Cs4NiPdBiP3 (space group Amm2) / r²SCAN / computed band gap: 0.54 eV